| Compound | Symmetry | System | Method | Result |
|---|---|---|---|---|
| TaNb2O6 | P4_2/mnm | - | r2SCAN | percent change in lattice parameter a per 1% change in volume 0.32; Δc/c_0 in percent at a ΔV/V_0 of 1% 0.36 |
| Hf3Pd2CuZn3 | P-62m | - | r2SCAN | second-order elastic constant C11 209 GPa; second-order elastic constant C12 102 GPa; second-order elastic constant C13 131 GPa; second-order elastic constant C33 161 GPa; second-order elastic constant C44 77.8 GPa |
| MgCd4HgS6 | Cm | neutral S vacancy (site 4 of 6), 36-atom cell | HSE06 | avg. 1NN radial relaxation around the defect (+ outward, − inward) -0.218 Å; maximum host-atom displacement 1.236 Å |
| junction between AgTaO3 and SrSnO3 on SrHf0.5Ge0.5O3(001) | - | - | a dielectric-dependent hybrid+SOC | hole barrier from AgTaO3 into SrSnO3 1.24 eV; calculated band gap of AgTaO3 3.29 eV; calculated band gap of SrSnO3 4.58 eV |